| Crystal | Symmetry | Case | Theory | Result |
|---|---|---|---|---|
| tetragonal SnRh2SrSb | P4/nmm | - | DFT-r2SCAN | Sb 5s electron count per atom (filled states) 1.6; occupied Sb 5s band centre relative to E_F -10.04 eV; Sb 5p electron count per atom (filled states) 3.5; occupied Sb 5p band centre relative to E_F -3.71 eV |
| SrMoxRu1−xO3 (x = 0.5) | Pm-3m | random solid solution | r²SCAN+U | enthalpy of mixing -26.8 meV atom⁻¹; ΔH_mix/[x(1 − x)] -0.537 eV per shared site; net spin magnetic moment per atom 0.00 μB per atom; mass per unit volume 6.25 g/cm³; volume expansion relative to Vegard's rule -1.0 % |
| tetragonal CuRh3La2Si4 | P-4m2 | - | DFT-r2SCAN | bandwidth of hyperbolic dispersion 0.00 eV; absorptive part ε_2 of the interband dielectric function averaged from 800 to 2500 nm 41 |
| tetragonal SnCdCuAgSe4 | I-4 | strontium incorporated on the silver sublattice | r²SCAN+rVV10 with HSE06 band edges | transition level ε(+/0) measured from the VBM 0.61 eV; transition level ε(+/0) measured down from the CBM 0.01 eV |